First-principles data

r2SCAN+rVV10 with HSE06 band edges gives P42/mnm TiO2(100) on P3221 SiO2(01-11) a valence band step from the substrate to the film of 1.14 eV and a conduction band step from the substrate to the film of -3.35 eV.